1. double perovskite Ca₂CoWO₆: r2SCAN+U shifted to the HSE06 gap energy at which direct absorption first reaches 1 per micrometre 3.81 eV, theoretical absorption onset relative to the band gap 0.22 eV, energy at which direct absorption first reaches 10 per micrometre 4.14 eV, direct-transition absorption coefficient α(589 nm) 0.00 per μm, maximum theoretical PV efficiency for a 0.5-micrometer-thick absorber (direct absorption only) 0.3 %
2. CaPdAl(010) surface in Pbcm, no. 57, outermost layer Ca, subsurface Pd and, on the other side, outermost layer 2 Al, subsurface Ca: r²SCAN mean surface energy γ 1.26 J m-2, mean direction-averaged surface stress (tensile positive) 0.5 N/m